- YbPdCu4 (F-43m, No. 216): r2SCAN unit cell volume 341.5 Å³, number of atoms in the cell 24, volume per atom 14.23 Å³
- Ca2RhGe2 (P4/mbm, No. 127): r2SCAN cell volume (Z = 2) 205.5 Å³, volume per atom 20.55 Å³
- Co8Li3ZnGe4 (I4/mmm, No. 139): r2SCAN unit cell volume (32 atoms) 357.9 Å³
- La3CuN3 (P4/mmm, No. 123): PET-OMat-S (machine-learned potential) unit cell volume (Z = 1) 124.9 Å³
- PtPd3 (I4/mmm, No. 139): r2SCAN+SOC cell volume 119.9 Å³, number of formula units Z 2
- YRu3B2 (P6/mmm): r2SCAN cell volume (Z = 1) 78.66 Å³
- ZnAl2GeO6 (P4/mmm): r2SCAN volume of the unit cell 103.5 Å³, number of atoms in the cell 10
- WSi (P2_13, No. 198): SCAN volume of the conventional unit cell (8 atoms) 113.2 Å³, volume per atom 14.15 Å³
- ScAlO3 (R-3): r2SCAN unit cell volume (hexagonal axes) 301.0 Å³, number of atoms in the cell 30, volume per atom 10.03 Å³
- CuHg2GaS4 (I-4): r2SCAN+rVV10+SOC unit cell volume 344.7 Å³, number of formula units Z 2
- Ba2Ni3Si5 (Ibam, No. 72): r2SCAN unit cell volume 796.8 Å³, number of formula units Z 4
- CsTiI3 (P6_3/mmc, No. 194): r2SCAN+rVV10 cell volume V 388.4 Å³, number of formula units Z 2
- RbHgBiBr6 (P312): PBEsol cell volume 344.8 Å³, number of formula units Z 1, volume per atom 38.31 Å³
- K2HfSe3 (Cmcm, No. 63): PBE unit cell volume 797.3 Å³, number of formula units Z 4
- zirconium orthogermanate (P-4m2, No. 115): PBEsol cell volume 63.27 Å³, number of formula units Z 1
- Ba3La (Fm-3m, No. 225): HSE06 unit cell volume 906.7 Å³, number of atoms in the cell 16